Simulation summary

| crystal | theory | remark | result |
|---|---|---|---|
| Pnma PrScO3(101) on P-4m2 Si3Ge(110) [diamond structure (100)], fit 2 | r2SCAN+rVV10 with HSE06 band edges | 4f levels left out | hole barrier from PrScO<sub>3</sub> into Si<sub>3</sub>Ge -3.36 eV; electron barrier from Si<sub>3</sub>Ge into PrScO<sub>3</sub> 1.88 eV |
| calcium sulfide (100)/strontium tungstate (001) heterojunction | r2SCAN+rVV10 with HSE06 band edges | - | hole barrier from CaS into SrWO<sub>4</sub> 3.09 eV; electron barrier from SrWO<sub>4</sub> into CaS 0.53 eV |
| RbErO<sub>2</sub>(0001)/silver aluminum selenide (103) heterojunction, fit 3 | r2SCAN+rVV10 with HSE06 band edges | 4f levels left out | hole barrier from RbErO<sub>2</sub> into AgAlSe<sub>2</sub> 1.34 eV; electron barrier from AgAlSe<sub>2</sub> into RbErO<sub>2</sub> 4.11 eV |
| R-3m GaGeTe(0001) on R-3c Al2O3(0001) | r2SCAN+rVV10 with HSE06 band edges | - | hole barrier from GaGeTe into Al<sub>2</sub>O<sub>3</sub> 2.62 eV; electron barrier from Al<sub>2</sub>O<sub>3</sub> into GaGeTe -4.77 eV |
| La<sub>4</sub>O<sub>4</sub>Se<sub>3</sub>(110)/silver hexafluoroantimonate (110) heterojunction | r2SCAN+rVV10 with HSE06 band edges | - | hole barrier from La<sub>4</sub>O<sub>4</sub>Se<sub>3</sub> into AgSbF<sub>6</sub> 3.10 eV; electron barrier from AgSbF<sub>6</sub> into La<sub>4</sub>O<sub>4</sub>Se<sub>3</sub> 2.00 eV |
| calcium telluride (100)/KInTe<sub>2</sub>(211) heterojunction | r2SCAN+rVV10 with HSE06 band edges | - | hole barrier from CaTe into KInTe<sub>2</sub> 0.242 eV; electron barrier from KInTe<sub>2</sub> into CaTe 0.656 eV |
| C2/m Ca3V2O8(100) on R3m GeTe(11-20) | r2SCAN+rVV10 with HSE06 band edges | - | hole barrier from Ca<sub>3</sub>V<sub>2</sub>O<sub>8</sub> into GeTe -4.05 eV; electron barrier from GeTe into Ca<sub>3</sub>V<sub>2</sub>O<sub>8</sub> 0.245 eV |
| yttrium oxyfluoride (0001)/yttrium disilicate (110) heterojunction | r2SCAN+rVV10 with HSE06 band edges | - | hole barrier from YOF into Y<sub>2</sub>Si<sub>2</sub>O<sub>7</sub> 0.63 eV; electron barrier from Y<sub>2</sub>Si<sub>2</sub>O<sub>7</sub> into YOF 0.67 eV |
| I-42m Cu2CdSnTe4(101) on R-3c InF3(01-12) | r2SCAN+rVV10 with HSE06 band edges | - | hole barrier from Cu<sub>2</sub>CdSnTe<sub>4</sub> into InF<sub>3</sub> 5.41 eV; electron barrier from InF<sub>3</sub> into Cu<sub>2</sub>CdSnTe<sub>4</sub> -0.52 eV |
| Cu<sub>2</sub>SiSe<sub>3</sub>(010)/BaMg<sub>2</sub>As<sub>2</sub>(0001) heterojunction | r2SCAN+rVV10 with HSE06 band edges | - | hole barrier from Cu<sub>2</sub>SiSe<sub>3</sub> into BaMg<sub>2</sub>As<sub>2</sub> -0.02 eV; electron barrier from BaMg<sub>2</sub>As<sub>2</sub> into Cu<sub>2</sub>SiSe<sub>3</sub> -0.18 eV |
| I-42d MgSiAs2(001) on P-4m2 InGaP2(001) [zincblende (100)], fit 3 | r2SCAN+rVV10 with dielectric-dependent hybrid r2SCAN band edges | not checked against measurements | hole barrier from MgSiAs<sub>2</sub> into InGaP<sub>2</sub> 0.03 eV; electron barrier from InGaP<sub>2</sub> into MgSiAs<sub>2</sub> 0.11 eV |
| lithium sulfide (111)/tetragonal barium titanate (100) heterojunction, fit 3 | r2SCAN+rVV10 with HSE06 band edges | - | hole barrier from Li<sub>2</sub>S into BaTiO<sub>3</sub> 1.40 eV; electron barrier from BaTiO<sub>3</sub> into Li<sub>2</sub>S 2.44 eV |
| zinc tin phosphide (110)/AlGaAs<sub>2</sub>(112) [zincblende (110)] heterojunction, fit 3 | HSE06 hybrid DFT | not checked against measurements | hole barrier from ZnSnP<sub>2</sub> into AlGaAs<sub>2</sub> -0.08 eV; electron barrier from AlGaAs<sub>2</sub> into ZnSnP<sub>2</sub> -0.12 eV |
| Si<sub>3</sub>Ge(112) [diamond structure (110)]/AlInP<sub>2</sub>(100) [zincblende (110)] heterojunction, fit 2 | r2SCAN+rVV10 with dielectric-dependent hybrid r2SCAN band edges | not checked against measurements | hole barrier from Si<sub>3</sub>Ge into AlInP<sub>2</sub> 0.89 eV; electron barrier from AlInP<sub>2</sub> into Si<sub>3</sub>Ge -0.68 eV |
| aluminum arsenide (100)/zinc tin phosphide (100) heterojunction, fit 2 | HSE06 hybrid DFT | not checked against measurements | hole barrier from AlAs into ZnSnP<sub>2</sub> -0.17 eV; electron barrier from ZnSnP<sub>2</sub> into AlAs 0.09 eV |
| ruthenium diarsenide (101)/tellurium(10-10) heterojunction | r2SCAN+rVV10 with HSE06 band edges | - | hole barrier from RuAs<sub>2</sub> into Te -0.31 eV; electron barrier from Te into RuAs<sub>2</sub> 0.28 eV |
| lanthanum fluoride selenide (10-10)/antimony selenide (100) heterojunction | r2SCAN+rVV10 with HSE06 band edges | - | hole barrier from LaSeF into Sb<sub>2</sub>Se<sub>3</sub> 0.14 eV; electron barrier from Sb<sub>2</sub>Se<sub>3</sub> into LaSeF 1.24 eV |
| iridium trifluoride (01-12)/rhombohedral alumina(01-12) heterojunction, fit 2 | r2SCAN+rVV10 with HSE06 band edges | - | hole barrier from IrF<sub>3</sub> into Al<sub>2</sub>O<sub>3</sub> 2.25 eV; electron barrier from Al<sub>2</sub>O<sub>3</sub> into IrF<sub>3</sub> -2.71 eV |
| I-42d CdSnAs2(110) on P-4m2 AlInAs2(112) [zincblende (110)], fit 2 | HSE06 hybrid DFT | not checked against measurements | hole barrier from CdSnAs<sub>2</sub> into AlInAs<sub>2</sub> 0.26 eV; electron barrier from AlInAs<sub>2</sub> into CdSnAs<sub>2</sub> -0.97 eV |
| potassium trisulfide (110)/strontium disulfide (100) heterojunction | r2SCAN+rVV10 with HSE06 band edges | - | hole barrier from K<sub>2</sub>S<sub>3</sub> into SrS<sub>2</sub> -0.469 eV; electron barrier from SrS<sub>2</sub> into K<sub>2</sub>S<sub>3</sub> -0.477 eV |
| lithium fluoride (100)/barium zinc fluoride (010) heterojunction | r2SCAN+rVV10 with HSE06 band edges | - | hole barrier from LiF into BaZnF<sub>4</sub> -0.240 eV; electron barrier from BaZnF<sub>4</sub> into LiF 4.44 eV |
| boron subarsenide (10-11)/boron phosphide (110) heterojunction | r2SCAN+rVV10 with HSE06 band edges | - | hole barrier from B<sub>6</sub>As into BP -1.49 eV; electron barrier from BP into B<sub>6</sub>As -0.05 eV |
| niobium iron antimonide (110)/lead sesquioxide (10-1) heterojunction | r2SCAN+rVV10 with HSE06 band edges | - | hole barrier from NbFeSb into Pb<sub>2</sub>O<sub>3</sub> 1.11 eV; electron barrier from Pb<sub>2</sub>O<sub>3</sub> into NbFeSb 0.38 eV |
| Bi<sub>2</sub>OS<sub>2</sub>(001)/lead telluride (100) heterojunction | r2SCAN+rVV10 with HSE06 band edges | - | hole barrier from Bi<sub>2</sub>OS<sub>2</sub> into PbTe -0.735 eV; electron barrier from PbTe into Bi<sub>2</sub>OS<sub>2</sub> -0.181 eV |